Calculated properties

With r2SCAN+rVV10, we obtain for a neutral Cd-site vacancy in orthorhombic Cd2CuTlS4 (Pmn21, No. 31) a vacancy-induced change in total magnetic moment of 0.00 μB.
Calculations on a neutral Se vacancy in AgCd2AlSe4 (I-42m) with r2SCAN+rVV10 yield a vacancy-induced change in total magnetic moment of 0.00 μB.